Formula	Symmetry	Theory	Result
Nb₃AsTe₃	P6₃/m	DFT-r2SCAN	root-mean-square displacement of niobium along the c axis at 298 K 0.073 Å; root-mean-square displacement of niobium perpendicular to the c axis at 298 K 0.072 Å; root-mean-square displacement of arsenic along the c axis at 298 K 0.060 Å; root-mean-square displacement of arsenic perpendicular to the c axis at 298 K 0.071 Å; root-mean-square displacement of tellurium along the c axis at 298 K 0.073 Å; root-mean-square displacement of tellurium perpendicular to the c axis at 298 K 0.079 Å
RuIr₃	P4/mmm	DFT-r2SCAN	room-temperature resistivity 6 μΩ cm